Simulation summary

Task: estimate the PET-OMat-S (machine-learned potential) result for Zn₄SSe₂Te (space group Fmm2).
Answer: volume of the conventional unit cell 770.2 Å³ and number of atoms in the cell 32

Q: What does EAM (force field) give for WCu (space group Cmme) (remark: doubtful: it relaxed to a cell whose proportions differ from the given one's by over 8%)?
A: The cell volume is 119.6 Å³ and the number of formula units Z is 4.